Within r2SCAN, CsNbCl6 (R-3) (remark: doubtful: two programs disagree under PBEsol) is found to have a cell volume (hexagonal axes, Z = 3) of 720.5 Å³.
CePd2In8 (C2/m) was studied in PBEsol, where its cell volume equals 496.4 Å³ and its number of atoms in the cell equals 22.
Within r2SCAN, GeMo2N4 (Cm, no. 8) is found to have a cell volume of 907.2 Å³ and a number of formula units Z of 12.
Within PBE, Ga2InP2Sb (P3m1, no. 156) is found to have a cell volume (Z = 1) of 154.0 Å³ and a volume per atom of 25.66 Å³.
Within PBEsol, ordered MgTe0.25S0.75 (Cm, no. 8) is found to have a cell volume of 398.4 Å³ and a number of atoms in the cell of 16.
Within r2SCAN+rVV10, AlMoO3(PO4) (P2_1/c, no. 14) is found to have a cell volume (40 atoms) of 522.8 Å³ and a volume per atom of 13.07 Å³.
Within HSE06, MgCoSb (F-43m, no. 216) is found to have a cell volume of 213.3 Å³ and a number of atoms in the cell of 12.
BaSrHfTiO6 (F-43m, no. 216) was studied in SCAN, where its cell volume equals 525.8 Å³, its number of formula units Z equals 4 and its volume per atom equals 13.14 Å³.